## monoclinic VMn2Se4 in C2/m
DFT-r2SCAN results
Cv(50 K): 56.7 J/(mol K)
Cv(100 K): 120.4 J/(mol K)
Cv(200 K): 157.5 J/(mol K)
Cv(298 K): 166.6 J/(mol K)
Cv(600 K): 172.9 J/(mol K)
Cv(1000 K): 173.6 J/(mol K)

## orthorhombic Sn2Ru2Sc in Pmmn
DFT-r2SCAN results
energy above the hull (EAH): 90 meV atom⁻¹
cohesive energy: 5.01 eV per atom
D(EF): 0.57 per eV per atom
unrenormalised electronic heat capacity coefficient: 6.75 mJ/(mol K²)
ρ_calc: 8.41 g cm⁻³
heat of formation with spin-orbit effects included: -0.383 eV per atom

## orthorhombic NiNa3H5 in Cmcm
DFT-r2SCAN results
vib. entropy (50 K): 12.6 J/(mol K)
vib. entropy (100 K): 50.4 J/(mol K)
vib. entropy (200 K): 118.8 J/(mol K)
vib. entropy (298 K): 171.0 J/(mol K)
vib. entropy (600 K): 283.5 J/(mol K)
vib. entropy (1000 K): 381.6 J/(mol K)

## hexagonal InNi2Au3 in P-6m2
PBEsol+DMFT results
electronic heat capacity coefficient: 16.668 mJ/(mol K²)

## rhombohedral ScFeSr3O6 in R-3c
r²SCAN+U results
Cv(50 K): 35 J/(mol K)
Cv(100 K): 104 J/(mol K)
Cv(200 K): 190 J/(mol K)
Cv(298 K): 228 J/(mol K)
Cv(600 K): 261 J/(mol K)
Cv(1000 K): 270 J/(mol K)

## hexagonal CuBaP in P-6m2
DFT-r2SCAN results
minimum optical phonon frequency ω_min at the Γ point (imaginary modes negative): 111.1 1/cm
coefficient of linear expansion at 300 K averaged over the three principal axes: 14.64 ×10⁻⁶ K⁻¹
in-plane (⊥ c) coefficient of linear thermal expansion at 300 K: 13.80 ×10⁻⁶ K⁻¹
linear thermal expansion coefficient parallel to the c axis at 300 K: 16.33 ×10⁻⁶ K⁻¹
overall Grueneisen parameter (T = 300 K): 1.626
heat capacity at 300 K under constant pressure: 72.63 J/(mol K)

## tetragonal Pd4Nb5P4 in I4/m
r²SCAN, quasi-harmonic to first order, at constant pressure, with the electrons' part, if any results
constant-pressure heat capacity Cp at 300 K computed with the r2SCAN functional: 303 J/(mol K)

## orthorhombic InAu5Mg6 in Immm
DFT-r2SCAN results
energy above the hull (EAH): 23 meV atom⁻¹
cohesive energy: 3.01 eV per atom
D(EF): 0.29 per eV per atom
unrenormalised electronic heat capacity coefficient: 8.3 mJ/(mol K²)
ρ_calc: 9.49 g cm⁻³
heat of formation with spin-orbit effects included: -0.537 eV per atom

## monoclinic V2CaO4 in P21/c
r²SCAN+U results
vib. entropy (50 K): 2.1 J/(mol K)
vib. entropy (100 K): 16.8 J/(mol K)
vib. entropy (200 K): 65.1 J/(mol K)
vib. entropy (298 K): 112.7 J/(mol K)
vib. entropy (600 K): 217.0 J/(mol K)
vib. entropy (1000 K): 302.4 J/(mol K)

## orthorhombic Mn5ON4 in Immm
DFT-r2SCAN results
energy above the hull (EAH): 25 meV atom⁻¹
cohesive energy: 4.64 eV per atom
D(EF): 0.32 per eV per atom
unrenormalised electronic heat capacity coefficient: 7.5 mJ/(mol K²)
ρ_calc: 6.07 g cm⁻³

## HgZnO2 in I-42d
DFT-r2SCAN results
energy above the hull (EAH): 97 meV atom⁻¹
cohesive energy: 2.83 eV per atom
D(EF): 0.017 per eV per atom
unrenormalised electronic heat capacity coefficient: 0.16 mJ/(mol K²)
ρ_calc: 8.61 g cm⁻³
heat of formation with spin-orbit effects included: -0.920 eV per atom

## monoclinic AlTeO3F in P21/c
DFT-r2SCAN results
vib. entropy (50 K): 5.4 J/(mol K)
vib. entropy (100 K): 22.8 J/(mol K)
vib. entropy (200 K): 65.4 J/(mol K)
vib. entropy (298 K): 103.8 J/(mol K)
vib. entropy (600 K): 191.4 J/(mol K)
vib. entropy (1000 K): 263.4 J/(mol K)